- Mg4Cu3Au (P4/mmm): r2SCAN real dielectric function ε1(633 nm) -21, ε″(633 nm) 16
- MgCa5 (No. 65): r2SCAN principal EFG component Vzz at the Mg site 0.04 ×10²¹ V/m², magnesium electric field gradient (EFG) asymmetry parameter 0.14, Mg quadrupolar coupling constant CQ (absolute value) 0.210 MHz, highest-frequency Mg NQR line 0.063 MHz
- amorphous Sb6Se94: r2SCAN (remark: a learned potential made the glass) dielectric constant κ (static) 11.151
- CaCuP2O7 (P-1): r2SCAN 44 component of the elastic stiffness tensor in Voigt notation 35.1 GPa, 55 component of the elastic stiffness tensor in Voigt notation 37.8 GPa, 66 component of the elastic stiffness tensor in Voigt notation 55.3 GPa, 14 component of the elastic stiffness tensor in Voigt notation 4.2 GPa, 15 component of the elastic stiffness tensor in Voigt notation 11.8 GPa, 16 component of the elastic stiffness tensor in Voigt notation 11.6 GPa